DFT results

Calculations on LiZnN (space group F-43m) with r²SCAN yield a shear modulus of 95.2 GPa, a Young's modulus E of 229 GPa, a Poisson coefficient of 0.20, a ρ of 4.98 g/cm3, a K of 129 GPa and an elastic anisotropy (universal index) of 0.29. In experiments on it, the density is 4.61 g/cm³ (antifluorite type).
Calculations on the calcium zirconium oxide Ca₃Zr₄O₄ (space group P3̄m1, No. 164) with r²SCAN yield a shear modulus of 65 GPa and a Young's modulus E of 165 GPa.
Calculations on intermetallic PdPt₄Ag (space group P4/mmm, No. 123) with r²SCAN yield a shear modulus of 56.4 GPa, a Young's modulus E of 156 GPa, a Poisson coefficient of 0.38, a ρ of 17.8 g/cm3 and a K of 215 GPa.
Calculations on La2FeNi3As4 (space group P-4m2) with r²SCAN yield a shear modulus of 57.5 GPa, a Young's modulus E of 148 GPa, a Poisson coefficient of 0.29, a ρ of 7.77 g/cm3, a K of 115 GPa and an elastic anisotropy (universal index) of 0.23.
Calculations on Ga₁₈GdB₅N₂₄ (space group P1, No. 1) with r²SCAN yield a shear modulus of 100 GPa and a Young's modulus E of 253 GPa.
With r²SCAN, we obtain for Ca5Ge3H (space group I4/mcm) a shear modulus of 33.1 GPa, a Young's modulus E of 79.9 GPa, a Poisson coefficient of 0.21, a ρ of 3.24 g/cm3, a K of 45.4 GPa and an elastic anisotropy (universal index) of 0.27.
With r²SCAN+rVV10, we obtain for BiLa₆P₂Se₃ (space group C2/m, No. 12) a shear modulus of 39.6 GPa, a Young's modulus E of 100 GPa, a Poisson coefficient of 0.26, a ρ of 6.33 g/cm3, a K of 70.5 GPa and an elastic anisotropy (universal index) of 1.5.
With r²SCAN, we obtain for the barium aluminum silicide Ba₇Al₄Si₉ (space group Fmm2, No. 42) a shear modulus of 33.4 GPa, a Young's modulus E of 80.8 GPa, a Poisson coefficient of 0.21, a ρ of 3.90 g/cm3, a K of 46.1 GPa and an elastic anisotropy (universal index) of 0.04.